Within r2SCAN+D3(BJ)+SOC, hexagonal AgF3 (silver trifluoride) in P6322 is found to have a volume of the unit cell (Z = 2) of 107.8 Å³.
Within PBEsol, layered perovskite potassium tetrafluoronickelate (remark: not the ground state) is found to have a volume of the unit cell of 207.7 Å³, a number of formula units Z of 2 and a volume per atom of 14.83 Å³.
Within N12, orthorhombic gallium aluminum arsenide GaAl4As5 in Imm2 is found to have a volume of the unit cell of 446.6 Å³, a number of formula units Z of 2 and a volume per atom of 22.33 Å³.
Within LDA, tetragonal GeS (germanium monosulfide) in P4/nmm is found to have a volume of the unit cell (4 atoms) of 74.11 Å³ and a volume per atom of 18.53 Å³.
LiPdGa2 in Fm-3m was studied in SG4, where its volume of the unit cell (Z = 4) equals 224.7 Å³.
monoclinic palladium silver oxide Pd4AgO8 in C2/m was studied in MACE-MPA-0 (machine-learned potential), where its volume of the unit cell equals 371.3 Å³ and its number of atoms in the cell equals 26.
monoclinic ordered Mg0.5Zn0.25Cd0.25O in C2/m was studied in r2SCAN, where its volume of the unit cell (16 atoms) equals 166.5 Å³.
Within r2SCAN+D4, tetragonal GaAsCl8 in P-4 is found to have a volume of the unit cell (10 atoms) of 276.9 Å³.